Experiment gives MoB2 (phase not stated) a Young's modulus of 569 GPa.
Q: What does PET-OMAD-S (machine-learned potential) give for MoB$_{2}$ (P6$_{3}$/mmc)?
A: The Hill shear modulus is 200.4 GPa, the E$_{Hill}$ is 482.6 GPa, the C$_{11}$ is 480.4 GPa, the C$_{12}$ is 161.9 GPa, the C$_{13}$ is 104.5 GPa and the C$_{33}$ is 777.3 GPa.

Task: estimate the GGA-PBEsol result for CaAl$_{2}$Se$_{4}$ (I$\bar{4}$).
Answer: Hill shear modulus 15.61 GPa, E$_{Hill}$ 39.70 GPa, C$_{11}$ 74.68 GPa, C$_{12}$ 17.05 GPa and C$_{13}$ 20.92 GPa